First-principles data

K2Cu3US5 (potassium copper uranium sulfide) (Cmcm) was studied in DFT (r2SCAN), where its rms displacement along one axis at 0 K (K) equals 0.064 Å, its rms displacement along one axis at 0 K (Cu) equals 0.052 Å, its rms displacement along one axis at 0 K (U) equals 0.030 Å and its rms displacement along one axis at 0 K (S) equals 0.052 Å. AgCd2AlS4 (silver cadmium aluminum sulfide) (I-42m) was studied in DFT (r2SCAN), where its rms displacement along one axis at 0 K (Ag) equals 0.055 Å, its rms displacement along one axis at 0 K (Cd) equals 0.047 Å, its rms displacement along one axis at 0 K (Al) equals 0.052 Å and its rms displacement along one axis at 0 K (S) equals 0.053 Å. Within DFT (r2SCAN), BaLiB3S6 (Cc) is found to have a rms displacement along one axis at 0 K (Li) of 0.100 Å, a rms displacement along one axis at 0 K (Ba) of 0.045 Å, a rms displacement along one axis at 0 K (B) of 0.065 Å and a rms displacement along one axis at 0 K (S) of 0.063 Å. Within DFT (r2SCAN), barium tellurate (P21/c) is found to have a rms displacement along one axis at 0 K (Ba) of 0.039 Å, a rms displacement along one axis at 0 K (Te) of 0.032 Å and a rms displacement along one axis at 0 K (O) of 0.060 Å. Within r2SCAN+rVV10, C2H12ClNNa2O8P2 (P21/m) is found to have a rms displacement along one axis at 0 K (Na) of 0.068 Å, a rms displacement along one axis at 0 K (C) of 0.064 Å, a rms displacement along one axis at 0 K (P) of 0.046 Å, a rms displacement along one axis at 0 K (O) of 0.069 Å, a rms displacement along one axis at 0 K (N) of 0.063 Å and a rms displacement along one axis at 0 K (H) of 0.142 Å. Ba2SrIn2As4 (barium strontium indium arsenide) (C2/m) was studied in r2SCAN+rVV10, where its rms displacement along one axis at 0 K (Ba) equals 0.043 Å, its rms displacement along one axis at 0 K (Sr) equals 0.044 Å, its rms displacement along one axis at 0 K (In) equals 0.041 Å and its rms displacement along one axis at 0 K (As) equals 0.045 Å. magnesium manganese(III) oxide (Imma) was studied in r2SCAN+U, where its rms displacement along one axis at 0 K (Mg) equals 0.048 Å, its rms displacement along one axis at 0 K (Mn) equals 0.038 Å and its rms displacement along one axis at 0 K (O) equals 0.052 Å. CeFe2Si2 (cerium iron silicide) (I4/mmm) was studied in DFT (r2SCAN), where its rms displacement along one axis at 0 K (Ce) equals 0.032 Å, its rms displacement along one axis at 0 K (Fe) equals 0.043 Å and its rms displacement along one axis at 0 K (Si) equals 0.048 Å. Ho3LiGe2O8F2 (C2/c) was studied in DFT (r2SCAN), where its rms displacement along one axis at 0 K (Li) equals 0.103 Å, its rms displacement along one axis at 0 K (Ho) equals 0.030 Å, its rms displacement along one axis at 0 K (Ge) equals 0.034 Å, its rms displacement along one axis at 0 K (O) equals 0.055 Å and its rms displacement along one axis at 0 K (F) equals 0.065 Å. Within r2SCAN+rVV10, Ba2BiFeS5 (barium bismuth iron sulfide) (Pnma) is found to have a rms displacement along one axis at 0 K (Ba) of 0.041 Å, a rms displacement along one axis at 0 K (Bi) of 0.037 Å, a rms displacement along one axis at 0 K (Fe) of 0.045 Å and a rms displacement along one axis at 0 K (S) of 0.056 Å. GaVO3 (gallium vanadium oxide) (Cmcm) was studied in r2SCAN+U, where its rms displacement along one axis at 0 K (Ga) equals 0.036 Å, its rms displacement along one axis at 0 K (V) equals 0.036 Å and its rms displacement along one axis at 0 K (O) equals 0.051 Å. Sr3AgBiO6 (R-3c) was studied in DFT (r2SCAN), where its rms displacement along one axis at 0 K (Ag) equals 0.051 Å, its rms displacement along one axis at 0 K (Sr) equals 0.041 Å, its rms displacement along one axis at 0 K (Bi) equals 0.027 Å and its rms displacement along one axis at 0 K (O) equals 0.063 Å. Within DFT (r2SCAN), BaCaGe (barium calcium germanide) (Pnma) is found to have a rms displacement along one axis at 0 K (Ba) of 0.045 Å, a rms displacement along one axis at 0 K (Ca) of 0.055 Å and a rms displacement along one axis at 0 K (Ge) of 0.048 Å. KPt2Se3 (R-3m) was studied in r2SCAN+rVV10, where its rms displacement along one axis at 0 K (K) equals 0.069 Å, its rms displacement along one axis at 0 K (Pt) equals 0.033 Å and its rms displacement along one axis at 0 K (Se) equals 0.041 Å. Mg2Y Laves phase was studied in DFT (r2SCAN), where its rms displacement along one axis at 0 K (Y) equals 0.047 Å and its rms displacement along one axis at 0 K (Mg) equals 0.063 Å. CaBi2O6 (P-31m) was studied in DFT (r2SCAN), where its rms displacement along one axis at 0 K (Ca) equals 0.049 Å, its rms displacement along one axis at 0 K (Bi) equals 0.029 Å and its rms displacement along one axis at 0 K (O) equals 0.058 Å. K6CdTe4 (potassium cadmium telluride) (P63mc) was studied in r2SCAN+rVV10, where its rms displacement along one axis at 0 K (K) equals 0.071 Å, its rms displacement along one axis at 0 K (Cd) equals 0.047 Å and its rms displacement along one axis at 0 K (Te) equals 0.048 Å. Within DFT (r2SCAN), MgS (R3m) is found to have a rms displacement along one axis at 0 K (Mg) of 0.060 Å and a rms displacement along one axis at 0 K (S) of 0.054 Å. Within DFT (r2SCAN), α-anhydrous cadmium sulfate is found to have a rms displacement along one axis at 0 K (Cd) of 0.043 Å, a rms displacement along one axis at 0 K (S) of 0.043 Å and a rms displacement along one axis at 0 K (O) of 0.064 Å. Within r2SCAN+rVV10, 1T-TaSe2 (P-3m1) is found to have a rms displacement along one axis at 0 K (Ta) of 0.032 Å and a rms displacement along one axis at 0 K (Se) of 0.038 Å. Within DFT (r2SCAN), Mg5Se4S (Immm) is found to have a rms displacement along one axis at 0 K (Mg) of 0.062 Å, a rms displacement along one axis at 0 K (Se) of 0.042 Å and a rms displacement along one axis at 0 K (S) of 0.053 Å. Within DFT (r2SCAN), the Zr-In-Pb compound Zr5InPb3 (P63/mcm) is found to have a rms displacement along one axis at 0 K (Zr) of 0.038 Å, a rms displacement along one axis at 0 K (In) of 0.035 Å and a rms displacement along one axis at 0 K (Pb) of 0.032 Å. AlCr2VO6 (R3) was studied in r2SCAN+U, where its rms displacement along one axis at 0 K (Al) equals 0.042 Å, its rms displacement along one axis at 0 K (Cr) equals 0.035 Å, its rms displacement along one axis at 0 K (V) equals 0.036 Å and its rms displacement along one axis at 0 K (O) equals 0.049 Å. tetragonal CuSrO2 was studied in DFT (r2SCAN), where its rms displacement along one axis at 0 K (Sr) equals 0.037 Å, its rms displacement along one axis at 0 K (Cu) equals 0.039 Å and its rms displacement along one axis at 0 K (O) equals 0.059 Å. Within DFT (r2SCAN), Cu2HgO4 (copper mercury oxide) (I41/amd) is found to have a rms displacement along one axis at 0 K (Cu) of 0.042 Å, a rms displacement along one axis at 0 K (Hg) of 0.043 Å and a rms displacement along one axis at 0 K (O) of 0.058 Å. LaIn3 (Pm-3m) was studied in DFT (r2SCAN), where its rms displacement along one axis at 0 K (La) equals 0.035 Å and its rms displacement along one axis at 0 K (In) equals 0.045 Å. InAlRuO6 (indium aluminum ruthenium oxide) (P-31c) was studied in DFT (r2SCAN), where its rms displacement along one axis at 0 K (In) equals 0.033 Å, its rms displacement along one axis at 0 K (Al) equals 0.045 Å, its rms displacement along one axis at 0 K (Ru) equals 0.030 Å and its rms displacement along one axis at 0 K (O) equals 0.053 Å. Within DFT (r2SCAN), AlGaTeO6 (P42nm) is found to have a rms displacement along one axis at 0 K (Ga) of 0.035 Å, a rms displacement along one axis at 0 K (Al) of 0.042 Å, a rms displacement along one axis at 0 K (Te) of 0.026 Å and a rms displacement along one axis at 0 K (O) of 0.050 Å. Within r2SCAN+U, Ba2Ni(OH)6 (P21/c) is found to have a rms displacement along one axis at 0 K (Ba) of 0.040 Å, a rms displacement along one axis at 0 K (Ni) of 0.045 Å, a rms displacement along one axis at 0 K (O) of 0.068 Å and a rms displacement along one axis at 0 K (H) of 0.143 Å. Within r2SCAN+rVV10, chromium phosphorus tetrasulfide (P-1) is found to have a rms displacement along one axis at 0 K (Cr) of 0.046 Å, a rms displacement along one axis at 0 K (P) of 0.049 Å and a rms displacement along one axis at 0 K (S) of 0.056 Å. Within DFT (r2SCAN), potassium copper phosphate (Cmce) is found to have a rms displacement along one axis at 0 K (K) of 0.063 Å, a rms displacement along one axis at 0 K (Cu) of 0.043 Å, a rms displacement along one axis at 0 K (P) of 0.043 Å and a rms displacement along one axis at 0 K (O) of 0.062 Å. HgCuSeCl (Pbam) was studied in DFT (r2SCAN), where its rms displacement along one axis at 0 K (Cu) equals 0.058 Å, its rms displacement along one axis at 0 K (Hg) equals 0.044 Å, its rms displacement along one axis at 0 K (Se) equals 0.044 Å and its rms displacement along one axis at 0 K (Cl) equals 0.068 Å.